compound & space group & method & result \\
\hline
rhombohedral Tl$_2$GeTeO$_6$ & R3 & r2SCAN+rVV10 & interlayer slip barrier per unit area 5.19 meV/Å²; sliding barrier ΔE$_{slide}$ (larger value if there are two inequivalent gaps) 5.19 meV/Å² \\
FeTaTe3 & P21/m & r2SCAN+rVV10 & interlayer slip barrier per unit area 4.29 meV/Å² \\
3R-WSe$_2$ & - & r2SCAN+rVV10 & interlayer slip barrier per unit area 1.67 meV/Å²; sliding barrier ΔE$_{slide}$ (larger value if there are two inequivalent gaps) 1.67 meV/Å² \\
monoclinic As$_2$TeSe$_6$ & C2/m & r2SCAN+D4 & interlayer slip barrier per unit area 1.88 meV/Å²; sliding barrier ΔE$_{slide}$ (larger value if there are two inequivalent gaps) 1.88 meV/Å² \\
rhombohedral BiInSe$_3$ & R3m & optB86b-vdW & interlayer slip barrier per unit area 2.20 meV/Å²; sliding barrier ΔE$_{slide}$ (larger value if there are two inequivalent gaps) 2.20 meV/Å² \\
rhombohedral NiS$_2$O$_6$F$_2$ & R-3 & r2SCAN+U+rVV10 & interlayer slip barrier per unit area 5.07 meV/Å² \\
trigonal CrSe$_2$ & P-3m1 & r2SCAN+rVV10 & interlayer slip barrier per unit area 5.63 meV/Å²; sliding barrier ΔE$_{slide}$ (larger value if there are two inequivalent gaps) 5.63 meV/Å² \\
monoclinic SbAsO$_3$ & Cc & r2SCAN+rVV10 & interlayer slip barrier per unit area 2.73 meV/Å²; sliding barrier ΔE$_{slide}$ (larger value if there are two inequivalent gaps) 2.73 meV/Å² \\
trigonal NiGa$_2$Se$_4$ & P-3m1 & r2SCAN+rVV10 & interlayer slip barrier per unit area 1.40 meV/Å² \\
Ge8Se7S & P-1 & r2SCAN+D4 & interlayer slip barrier per unit area 5.64 meV/Å²; sliding barrier ΔE$_{slide}$ (larger value if there are two inequivalent gaps) 6.50 meV/Å² \\
monoclinic MnAsSe$_4$ & C2/m & r2SCAN+rVV10 & interlayer slip barrier per unit area 1.18 meV/Å²; sliding barrier ΔE$_{slide}$ (larger value if there are two inequivalent gaps) 1.18 meV/Å² \\
monoclinic WTeSe & C2/m & r2SCAN+rVV10 & interlayer slip barrier per unit area 1.58 meV/Å²; sliding barrier ΔE$_{slide}$ (larger value if there are two inequivalent gaps) 1.58 meV/Å² \\